Calculated properties

MgOs3B4 [Cmcm]
functional: DFT-r2SCAN
CIE L*: 70
redness (a*): 1
CIELAB b* (+ yellow, − blue): -3
CIE 1976 a,b chroma: 3

Ni7GaAs2 [I4/mmm]
functional: DFT-r2SCAN
E_f: -0.3 eV per atom

AcC2 [I4/mmm]
functional: r2SCAN+rVV10
bulk modulus: 92 GPa

In6Ga2Sn [C2/m]
functional: DFT-r2SCAN
indium 5s density of states at the Fermi energy per eV per indium atom: 0.13
indium 5p density of states at the Fermi energy per eV per indium atom: 0.31
gallium 4s density of states at the Fermi energy per eV per gallium atom: 0.11
gallium 4p density of states at the Fermi energy per eV per gallium atom: 0.31
tin 5s density of states at the Fermi energy per eV per tin atom: 0.082
tin 5p density of states at the Fermi energy per eV per tin atom: 0.47